Calculated properties

crystal & space group & theory & result \\
\hline
KSbSe2 & #15 & r2SCAN+rVV10 & theoretical Eg^dir 1.45 eV \\
CoNaO6WY & #4 & HSE06 & theoretical Eg^dir 3.76 eV; theoretical band gap with SOC 3.64 eV \\